Simulation summary

compound	symmetry	functional	remark	total magnetic moment per formula unit [Bohr magnetons]
Lu3CoNi2	P4/mmm	DFT (r2SCAN)	another spin order may be lower	0.99
Ti3N5	#129	DFT (r2SCAN)	-	0.00
CsCuSe	#64	r2SCAN+rVV10	-	0.00
CoTeO	#129	OFR2	another spin order may be lower	2.27
Cu2HgSiS4	#31	hybrid DFT (HSE06)	-	0.00
Zr6TaSbO17	Ima2	DFT (r2SCAN)	-	0.00
Ba2CaBr6	#87	r2SCAN+rVV10	-	0.00
CdGaAsS	#160	HSE06+D3	-	0.00
ErPdGa	#62	DFT (r2SCAN)	4f moments left out	0.00
infinite-layer YNiO2	-	DFT (LDA)	doubtful	0.00
CsEuGeS4	#4	r2SCAN+rVV10	-	6.00
Cs2NiBr5	#107	PBE0	-	1.00
TiCo5	#216	DFT (r2SCAN)	doubtful; another spin order may be lower	7.48
RbYCoCl6	#5	r2SCAN+U+rVV10	-	3.00
KAuIn3Pb	#63	DFT (r2SCAN)	-	0.00
V3Te4Se2	#156	MS0	other calculations of this phase find no net moment	3.08